[DFT (r2SCAN)] CaCu₂Ga₄Y (Amm2): CIELAB lightness = 81, CIELAB a* (+ red, − green) = 0.00, b* value = 5, chroma C* = 5
[DFT (r2SCAN)] AgGaZn₆ (R3̄): CIELAB lightness = 92, CIELAB a* (+ red, − green) = -1, b* value = -1, chroma C* = 1
[DFT (r2SCAN)] Y3Rh2Zn9 (Immm): CIELAB lightness = 83, CIELAB a* (+ red, − green) = 2, b* value = 11, chroma C* = 11
[DFT (r2SCAN)] CoMoTi₂ (Fm3̄m): CIELAB lightness = 81, CIELAB a* (+ red, − green) = -1, b* value = -2, chroma C* = 2